First-principles data

| Formula | Symmetry | Theory | Remark | Result |
|---|---|---|---|---|
| TiW<sub>3</sub> | Fm-3m, No. 225 | DFT (r2SCAN) | - | unit cell volume (16 atoms) 252.3 Å³ |
| Na<sub>5</sub>LaW<sub>4</sub>O<sub>16</sub> | I4<sub>1</sub>/a, No. 88 | DFT (r2SCAN) | - | cell volume (Z = 4) 1551 Å³ |
| ScIn3C3 | P-6m2 | DFT (r2SCAN) | - | unit cell volume 125.1 Å³; number of formula units Z 1 |
| HfTiSSe2Te | Pm | r²SCAN+D3(BJ) | - | volume of the conventional unit cell (6 atoms) 147.7 Å³; volume per atom 24.62 Å³ |
| GdCo<sub>3</sub>B<sub>2</sub> | P6/mmm, No. 191 | HISS | - | conventional cell volume (6 atoms) 64.76 Å³ |
| CdVF4 | I41md | DFT (r2SCAN) | - | unit-cell volume (Z = 4) 330.2 Å³ |
| Cd<sub>2</sub>HgS<sub>3</sub> | P3m1, No. 156 | DFT (PBEsol) | - | cell volume 150.4 Å³; number of formula units Z 1; volume per atom 25.07 Å³ |
| ordered In<sub>0.25</sub>Al<sub>0.75</sub>As | R3m, No. 160 | r²SCAN+rVV10 | - | conventional cell volume (hexagonal axes) 575.8 Å³; number of atoms in the cell 24 |
| SrMgPdSnGe | C222<sub>1</sub>, No. 20 | r²SCAN+rVV10 | - | unit cell volume (20 atoms) 453.8 Å³; volume per atom 22.69 Å³ |
| Co<sub>2</sub>PtNiAlSi | I2<sub>1</sub>2<sub>1</sub>2<sub>1</sub>, No. 24 | PET-OMAD-S (machine-learned potential) | - | unit-cell volume 316.6 Å³; number of formula units Z 4; volume per atom 13.19 Å³ |
| MgPdBe<sub>4</sub> | F-43m, No. 216 | DFT (r2SCAN) | - | cell volume V 247.4 Å³; number of atoms in the cell 24 |
| KPb<sub>7</sub>Mo<sub>8</sub>O<sub>32</sub> | P-4, No. 81 | hybrid DFT (HSE06) | - | cell volume V (Z = 1) 721.9 Å³ |
| Ca2Ir3Al9 | Cmcm | DFT (r2SCAN) | - | cell volume V (Z = 4) 943.6 Å³; volume per atom 16.85 Å³ |
| rock-salt MgSe | Fm-3m | PET-MAD-S 1.6 (machine-learned potential) | - | cell volume V 164.3 Å³; number of formula units Z 4 |
| Cd2AgIn | F-43m | DFT (PBEsol) | - | unit-cell volume (Z = 4) 332.7 Å³ |
| Pb<sub>3</sub>ZrTi<sub>2</sub>O<sub>9</sub> | Cmmm, No. 65 | DFT (PBEsol) | - | cell volume V 383.4 Å³; number of atoms in the cell 30 |
| WZ indium phosphide | - | WC | - | unit-cell volume 102.2 Å³; number of atoms in the cell 4 |
| CoC<sub>2</sub>N<sub>2</sub>S<sub>2</sub> | C2/m, No. 12 | rVV10 | doubtful | volume of the conventional unit cell 214.1 Å³; number of formula units Z 2 |
| Cu<sub>3</sub>SbTe<sub>4</sub> | Fmm2, No. 42 | DFT (r2SCAN) | - | volume of the conventional unit cell (32 atoms) 890.7 Å³ |
| Ba<sub>2</sub>YSe<sub>3</sub> | P-3m1, No. 164 | r²SCAN+rVV10 | - | unit cell volume (6 atoms) 185.2 Å³ |
| Lu6TeSSe | Cm | DFT (PBEsol) | - | cell volume V 426.2 Å³; number of atoms in the cell 18; volume per atom 23.68 Å³ |
| VWN<sub>2</sub> | R-3m, No. 166 | DFT (PBE) | doubtful | unit-cell volume (hexagonal axes, 12 atoms) 114.7 Å³; volume per atom 9.558 Å³ |
| Ba<sub>2</sub>RuCdN | P4/mmm, No. 123 | DFT (PBEsol) | - | volume of the unit cell 124.7 Å³; number of formula units Z 1 |
| Cd(OH)2 | P-3m1 | r²SCAN+D4 | - | volume of the unit cell 48.95 Å³; number of formula units Z 1 |